Computed values

tetragonal Ni6GaSn (space group P4/mmm, No. 123) by DFT (r2SCAN) (remark: metallic, and in good metals electrons carry most of the heat) → K/G 2.17, longitudinal elastic wave velocity (vl) 5.72 km/s, vt 3.06 km/s, average sound speed v_avg 3.41 km/s, T_Debye 446 K, theoretical minimum κL 1.3 W m⁻¹ K⁻¹
triclinic RhSi3As2 (space group P1, No. 1) by DFT (r2SCAN) → nearest-neighbour Rh–Si distance 2.33 Å, Si–Si nearest-neighbor distance 2.34 Å, nearest-neighbour Si–As distance 2.35 Å
rock-salt thorium monophosphide by PBEsol+SOC → intrinsic resistivity at 300 K 12 μΩ-cm [experiment: resistivity = 34 μΩ cm (rocksalt, 293 K, specimen not of high purity or density)]
β-AgVO3 (space group Cm), N on O's site, site 2a at 0.43 0 0.85, in equilibrium with the phases into which the crystal would decompose by r2SCAN with HSE06 band edges → formation energy with the Fermi level at midgap 3.76 eV
tetragonal LaCo4Si4 (space group I4/m, No. 87) by DFT (r2SCAN) → net magnetic moment μ 0.0 μB per atom
cubic CdZn3S4 (space group P-43m, No. 215), at 300 K by DFT (r2SCAN) → median mean free path of heat-carrying phonons 230 nm, median heat-carrier speed 2.6 km/s, median lifetime of heat-carrying phonons 85 ps
hexagonal Mn3Sn (space group P63/mmc) by DFT (r2SCAN) → shear modulus μ 48 GPa, Young's modulus of elasticity 120 GPa
orthorhombic Nb2Co3Ni3 (space group Pmmm, No. 47) by DFT (r2SCAN) → volume-normalized absorption cross section of a small nanosphere in water (400–700 nm) 6.7 μm²/μm³, volume-normalized absorption cross section of a small nanosphere in water (700–1350 nm) 1.9 μm²/μm³
orthorhombic Cd2(BO3)F (space group Pnma, No. 62) by DFT (r2SCAN) → nearest-neighbour B–O distance 1.38 Å, nearest-neighbour Cd–O distance 2.23 Å, nearest-neighbour Cd–F distance 2.27 Å
monoclinic Mg5In2Sn2 (space group C2/m, No. 12) by DFT (r2SCAN) → plasma frequency 5.56 eV, root mean square (RMS) electron velocity on the Fermi surface 8.79 ×10⁵ m/s, ρ·λ 14.9 ×10⁻¹⁶ Ω m², ħω_p,min 4.74 eV, highest plasma frequency ωp in any direction 5.94 eV, ρ × λ (best axis) 13.1 ×10⁻¹⁶ Ω m²
NbC (100) deposited on AlAs (110) by r2SCAN+rVV10 with HSE06 band edges (remark: this method failed a lab check: a barrier's change between two metals on one substrate) → n-type barrier height 1.07 eV, p-type barrier height 0.911 eV
cubic ZrPdZn2 (space group F-43m, No. 216) by DFT (r2SCAN) → DOS at EF 0.37 per eV per atom